First-principles data

r2SCAN meta-GGA run on MgCdSeS (space group Pmm2, no. 25), -0.75% biaxial strain in the (001) plane finished: softest optical mode frequency at q = 0 (negative if unstable) = 43.58 1/cm
r2SCAN+U run on Fe12O13 (space group P1), at 300 K finished: lattice heat conductivity = 4.4 W/m·K, κL (isotopically pure) = 4.4 W/m·K, lattice thermal conductivity at a crystallite size of 100 nm = 3.4 W/m·K, thermal diffusivity of the lattice = 1.3 mm²/s, volumetric specific heat at constant volume = 3.30 MJ/(m³ K), heat-capacity-weighted anharmonic phonon linewidth as a percentage of frequency = 3.5